First-principles data

* Sm8Sb3O8 (space group C2/m): r²SCAN, with independent particles film's extinction coefficient k at 365 nm 1.06, film's refractive index n at 365 nm 2.93
* Tb (space group P63/mmc): r²SCAN, with independent particles film's extinction coefficient k at 365 nm 2.88, film's refractive index n at 365 nm 1.75
* CaAgSb (space group Pnma, orthorhombic): r²SCAN with the gap of HSE06, with independent particles film's extinction coefficient k at 365 nm 3.08, film's refractive index n at 365 nm 3.19
* Mn<sub>3</sub>Pd<sub>5</sub> (space group Cmmm, orthorhombic): r²SCAN, with independent particles film's extinction coefficient k at 365 nm 2.99, film's refractive index n at 365 nm 2.05
* MnV<sub>2</sub>TeO<sub>7</sub> (space group P-1, triclinic): r²SCAN with the gap of HSE06, with independent particles film's extinction coefficient k at 365 nm 0.58, film's refractive index n at 365 nm 2.48